When Bi1 Cd1 Cl1 O2 (space group P21/m, #11) (at 300 kelvin) is calculated with r2SCAN+rVV10, the frequency below which heat is carried (50%) is 39 cm-1 and the frequency below which heat is carried (90%) is 322 cm-1.
We ran r²SCAN on Ca1 Cu3 O4 (space group Pm-3n, #223) (at 600 kelvin) and found that its frequency below which heat is carried (50%) is 96 cm-1 and its frequency below which heat is carried (90%) is 261 cm-1.
We ran r²SCAN on CuZrNS (space group R-3m) (at 300 K) and found that its frequency below which heat is carried (50%) is 81 cm-1 and its frequency below which heat is carried (90%) is 376 cm-1.
We ran r²SCAN on Co3N (space group P6322) (at 300 K) and found that its frequency below which heat is carried (50%) is 112 cm-1 and its frequency below which heat is carried (90%) is 199 cm-1.